Simulation summary

With HSEsol, we obtain for CuHg2GaTe2S2 in C2 a volume of the unit cell of 408.2 Å³ and a number of atoms in the cell of 16. Calculations on Ag3AlGa2O6 in C2/m with r2SCAN meta-GGA yield a volume of the unit cell of 279.5 Å³ and a number of formula units Z of 2. Calculations on ordered Cd0.25Hg0.5Zn0.25S in Amm2 with MACE-MPA-0 (machine-learned potential) yield a volume of the unit cell of 400.3 Å³, a number of atoms in the cell of 16 and a volume per atom of 25.02 Å³. With PBE+D3(BJ), we obtain for WMoS2Se2 in Cm a volume of the unit cell of 221.1 Å³ and a number of formula units Z of 2. With SevenNet-l3i5 (machine-learned potential), we obtain for TaW2 in Fmmm a volume of the unit cell (Z = 4) of 201.3 Å³. With PET-MAD-S 1.6+D3(BJ) (machine-learned potential), we obtain for RbKAl2F8 in Cmmm a volume of the unit cell of 316.1 Å³ and a number of formula units Z of 2. Calculations on lithium orthoniobate in P-3m1 with r2SCAN meta-GGA yield a volume of the unit cell (Z = 2) of 188.6 Å³. Calculations on Mo3PtSeS3Te4 in R3m with DFT (PBEsol) yield a volume of the unit cell (hexagonal axes) of 788.3 Å³ and a number of atoms in the cell of 36. Calculations on Nb4Ni3 in P6/mmm with PET-OMat-S (machine-learned potential) yield a volume of the unit cell of 104.7 Å³ and a number of formula units Z of 1. With r2SCAN meta-GGA, we obtain for Ce2PbH2 in I4/mmm a volume of the unit cell (10 atoms) of 199.1 Å³ and a volume per atom of 19.91 Å³. With DFT (PBE), we obtain for Na2GeO2 in C2/c a volume of the unit cell (Z = 4) of 367.9 Å³ and a volume per atom of 18.39 Å³. With HSE06 hybrid DFT, we obtain for NaLi2AgI4 in Ama2 a volume of the unit cell (Z = 4) of 1165 Å³.